Computed values

- Al$_8$Cr$_4$Er (I4/mmm, no. 139): r2SCAN T$_{MF}$ (4f moments excluded) 2790 K, θ$_{CW}$ without 4f moments -1560 K, spin-wave bandwidth 602 meV